DFT results

compound, symmetry, functional, remark, result, experimental value
I2O3Si2, No. 37, HSE, -, theoretical smallest direct gap 5.07 eV, -
SnGeSiO6, P312, HSE, -, theoretical smallest direct gap 4.27 eV; theoretical electronic band gap Eg with SOC included 4.21 eV; theoretical smallest same-k valence-to-conduction gap with SOC 4.28 eV, -
C11H14ClN3O2S, No. 2, r2SCAN+rVV10, -, theoretical smallest direct gap 3.57 eV, -
Br6Cu2K2Mn, No. 12, HSE, -, theoretical smallest direct gap 3.03 eV, -
GaLiS4Zn2, No. 121, HSE, -, theoretical smallest direct gap 3.80 eV; theoretical electronic band gap Eg with SOC included 3.78 eV, -
Cd2CuNpO6, No. 12, HSE, -, theoretical smallest direct gap 2.86 eV, -
NaLi3Mg4F12, Im-3, HSE, -, theoretical smallest direct gap 9.72 eV; theoretical electronic band gap Eg with SOC included 9.63 eV, -
RbSrFeBr5, C2/c, r2SCAN+U+rVV10, -, theoretical smallest direct gap 2.96 eV, -
AuLi10N3, No. 187, HSE, -, theoretical smallest direct gap 0.95 eV; theoretical electronic band gap Eg with SOC included 0.73 eV; theoretical smallest same-k valence-to-conduction gap with SOC 0.86 eV, -
C14H15BrN2O, No. 4, HSE, -, theoretical smallest direct gap 5.05 eV; theoretical electronic band gap Eg with SOC included 5.04 eV, -
NaSr2UF8, I4/mmm, r2SCAN+U, -, theoretical smallest direct gap 1.60 eV; theoretical electronic band gap Eg with SOC included 1.31 eV, -
α-HMnO2, -, HSE, -, theoretical smallest direct gap 3.25 eV, -
cubic perovskite BaO3Ti, -, GW (G0W0@r2SCAN), -, theoretical smallest direct gap 3.45 eV; Z(VBM) 0.73; quasiparticle weight at the conduction band minimum 0.74; theoretical electronic band gap Eg with SOC included 3.28 eV; theoretical smallest same-k valence-to-conduction gap with SOC 3.39 eV, "band gap 3.41 eV (thermal gap from high-temperature equilibrium conductivity (above 600 C), conductivity minimum vs PO2)"
Ba3Lu2O9Y2, No. 146, HSE, -, theoretical smallest direct gap 4.93 eV, -
Dy4S4Te3, No. 12, HSE, 4f levels left out, theoretical smallest direct gap 2.10 eV, -
Ruddlesden–Popper F4K2Ni, -, HSE, -, theoretical smallest direct gap 6.37 eV, -
K3ReS4, No. 36, HSE, -, theoretical smallest direct gap 1.82 eV, -
stannite-type Cu2MgS4Sn, -, HSE, -, theoretical smallest direct gap 1.48 eV, band gap 1.6 eV
AgBr6Hg2Pa, No. 164, HSE, -, theoretical smallest direct gap 1.90 eV; theoretical electronic band gap Eg with SOC included 1.73 eV; theoretical smallest same-k valence-to-conduction gap with SOC 1.78 eV, -
AlF5Sr, No. 19, r²SCAN, -, theoretical smallest direct gap 8.47 eV, -
Tl3NpSb3Se8, R-3m, r2SCAN+rVV10, -, theoretical smallest direct gap 0.30 eV; theoretical electronic band gap Eg with SOC included 0.15 eV, -
I6In2KNp, No. 146, HSE, -, theoretical smallest direct gap 3.00 eV, -
Cl6GaKTl2, No. 164, HSE, -, theoretical smallest direct gap 4.86 eV; theoretical electronic band gap Eg with SOC included 4.50 eV; theoretical smallest same-k valence-to-conduction gap with SOC 4.85 eV, -
MgNi4O5(O2)2, P2/c, HSE, -, theoretical smallest direct gap 1.77 eV, -
Al4BaEuO8, No. 44, HSE, -, theoretical smallest direct gap 2.27 eV, -
Ba3CF7O3Sc, No. 63, HSE06+D3, -, theoretical smallest direct gap 7.26 eV; density ρ 4.77 g/cm3; ΔE vs. competing phases -1 meV/atom, -
AuTe2Y, No. 8, r2SCAN+rVV10, -, theoretical smallest direct gap 0.49 eV; theoretical electronic band gap Eg with SOC included 0.20 eV, -
C28H20Br2HgN8O2, P-1, HSE, -, theoretical smallest direct gap 2.50 eV; theoretical electronic band gap Eg with SOC included 2.50 eV; theoretical smallest same-k valence-to-conduction gap with SOC 2.50 eV, -
CaCl3Rb, No. 167, r2SCAN+rVV10, -, theoretical smallest direct gap 5.98 eV, -
IrLaSe3, No. 62, HSE, -, theoretical smallest direct gap 1.02 eV; theoretical electronic band gap Eg with SOC included 0.97 eV; theoretical smallest same-k valence-to-conduction gap with SOC 0.97 eV, -
C11H14OS, No. 2, HSE, -, theoretical smallest direct gap 4.24 eV; theoretical electronic band gap Eg with SOC included 4.14 eV, -
Fe2Nb2O7, No. 12, HSE, -, theoretical smallest direct gap 2.44 eV, -